Computed values

formula, symmetry, functional, result, lab value
KN3, C2/m, r2SCAN, high-frequency dielectric constant 2.42; min ω_opt(Γ) 119 1/cm; wavenumber of the highest vibrational mode at the Brillouin zone center with TO–LO splitting 2232 1/cm, KN3 (I4/mcm): electronic permittivity = 2.3
delta-AlF6K3, -, r2SCAN, high-frequency dielectric constant 1.91; lowest optical phonon frequency -83 1/cm; wavenumber of the highest vibrational mode at the Brillouin zone center with TO–LO splitting 668 1/cm, -